DFT (r2SCAN) predicts that Mg3Ni2AuIn3 (P-62m) has a distance to the convex hull of 103 meV atom⁻¹, a cohesive energy (E_coh) of 3.00 eV per atom, a density of states at the Fermi level of 0.26 per eV per atom, a bare electronic specific heat coefficient γ of 5.49 mJ/(mol K²), a theoretical density of 7.64 g/cm³ and a formation energy with SOC of -0.223 eV per atom.
PBEsol+DMFT gives WPd3Cu2 (P4/mmm) an electronic heat capacity coefficient of 8.778 mJ/(mol K²).
DFT (r2SCAN) predicts that LiPuAsO (P4/nmm) has a cohesive energy (E_coh) of 4.62 eV per atom, a density of states at the Fermi level of 0.39 per eV per atom, a bare electronic specific heat coefficient γ of 3.72 mJ/(mol K²), a theoretical density of 8.49 g/cm³ and a formation energy with SOC of -2.002 eV per atom.
PBEsol+DMFT gives Rh (P6_3/mmc) (+2% biaxial strain in the (0001) plane) an electronic heat capacity coefficient of 4.368 mJ/(mol K²). Measurements on unstrained Rh (fcc, Fm-3m) find a Sommerfeld coefficient of 4.7 mJ/(mol K²).
DFT (r2SCAN) gives ZrSi (Pnma) a distance to the convex hull of 0.0 meV atom⁻¹, a cohesive energy (E_coh) of 6.16 eV per atom, a density of states at the Fermi level of 0.28 per eV per atom, a bare electronic specific heat coefficient γ of 1.30 mJ/(mol K²) and a theoretical density of 5.62 g/cm³. Experimentally, ZrSi (phase not stated) has a density of 5.65 g/cm³ (X-ray).
DFT (r2SCAN) gives Ca12Zn6In (Im-3) a distance to the convex hull of 21 meV atom⁻¹, a cohesive energy (E_coh) of 2.13 eV per atom, a density of states at the Fermi level of 0.47 per eV per atom, a bare electronic specific heat coefficient γ of 21.1 mJ/(mol K²) and a theoretical density of 2.86 g/cm³.
DFT (r2SCAN) predicts that TiCu2Zn3 (P6_3/mmc) has a distance to the convex hull of 65 meV atom⁻¹, a cohesive energy (E_coh) of 2.94 eV per atom, a density of states at the Fermi level of 0.42 per eV per atom, a bare electronic specific heat coefficient γ of 5.88 mJ/(mol K²) and a theoretical density of 7.53 g/cm³.
DFT (r2SCAN) gives Fe2Ni9Rh (P4/mmm) a distance to the convex hull of 18 meV atom⁻¹, a cohesive energy (E_coh) of 4.79 eV per atom, a density of states at the Fermi level of 0.89 per eV per atom, a bare electronic specific heat coefficient γ of 25.1 mJ/(mol K²) and a theoretical density of 9.27 g/cm³.